First-principles data

crystal, space group, theory, result
ordered Fr3OI0.5Br0.5, "P-6m2, no. 187", DFT (r2SCAN), conventional cell volume 422.5 Å³; number of atoms in the cell 10
AgMnF6, "P-1, no. 2", DFT (PBE), conventional cell volume 224.3 Å³; number of atoms in the cell 16; volume per atom 14.02 Å³
In4NP2As, P-4m2, DFT (LDA), conventional cell volume 181.8 Å³; number of atoms in the cell 8; volume per atom 22.72 Å³
C6H12S2, "P-1, no. 2", HSE06+D3, conventional cell volume (40 atoms) 408.6 Å³
TiAlO3, Pnma, DFT (PBEsol), conventional cell volume 179.3 Å³; number of formula units Z 4; volume per atom 8.963 Å³
chalcopyrite InGaP2, -, r2SCAN+rVV10, conventional cell volume 361.8 Å³; number of formula units Z 4
Zr4Sn2CN, "P-3m1, no. 164", PET-OMat-S (machine-learned potential), conventional cell volume (8 atoms) 142.6 Å³
Mg3Zn3S5Se, "Cm, no. 8", DFT (r2SCAN), conventional cell volume (Z = 2) 519.3 Å³